Calculated properties

Calculations on Mo3Pd25In4 (No. 99) with r²SCAN yield a maximum local magnetic moment of 0.94 μB, a saturation magnetic polarisation Js of 0.00 T, a modulus of the electron spin polarization P(EF) of 0.00 % and a lowest energy among non-FM spin configurations, referenced to FM of -8 meV per magnetic atom.

With PET-MAD-S 1.6 (machine-learned potential), we obtain for LaGe2TaO8 (No. 82) a K0 of 195 GPa.

With r²SCAN, we obtain for Sc3Ni8Ag (No. 160) a formation energy of -0.40 eV atom⁻¹.

Calculations on a Li dopant on a Zn site in wurtz-kesterite Cu2ZnSiS4 (optimal growth conditions for forming the defect) with r2SCAN with HSE06 band edges yield a ΔEf(q = 0) with the Fermi energy at the VBM of 0.97 eV and a ΔEf(q = -1) with the Fermi energy at the VBM of 1.15 eV.

With r²SCAN, we obtain for NbV (No. 221) a magnetic moment of 0.00 μB/atom.

Calculations on ordered FrCs1.5Na0.5H3 (No. 8) with HISS yield a volume of 29.3 Å³ per atom.

Calculations on monolayer PbI2 contacted by CuZn(110) with r2SCAN+rVV10 yield an unrelaxed W_sep of 0.273 J/m^2.

With PET-MAD-S 1.6 (machine-learned potential), we obtain for W2TiSiC4 (P3m1) a lowest zone-centre optic mode frequency (negative when imaginary) of 67.32 cm⁻¹.

Calculations on CuGeO3 (Pbam) with r2SCAN+U yield a magnetic moment of 0.00 μB/atom.

Calculations on Cr2UVO8 (No. 65) with r2SCAN+U yield a calculated minimum direct band gap of 0.75 eV and a calculated Eg (with SOC) of 0.58 eV.

Calculations on RbKSiS3 (No. 12) with r2SCAN+rVV10 shifted to the HSE06 gap yield a refractive index along the b axis at 589 nm of 1.89, a 589 nm refractive index along an indicatrix axis inclined at 10° to a of 1.99 and a principal index of refraction at λ = 589 nm with vibration direction 26° from c of 1.99.

With r2SCAN with HSE06 band edges, we obtain for a NiRu gate on a-HfO2 (remark: a learned potential made the glass; doubtful) a p-type SBH of 3.49 eV.